Simulation summary

crystal; space group; method; Sommerfeld constant γ from r2SCAN [mJ/(mol K²)]
Cs6KPt; #15; r2SCAN with the coupling to phonons; 15.68